At the HSE06+D3 level, Br2 Pd1 (Pnnm, No. 58) shows a cell volume V (6 atoms) of 155.7 Å³.
At the SCAN+rVV10 level, Se3 Te1 V2 (P-6m2, No. 187) shows a cell volume of 261.5 Å³ and a number of formula units Z of 2.